Calculated properties

[r2SCAN+U] Ni₂LiAtO₆ in R3, #146: magnetization M = 0.00 μB per atom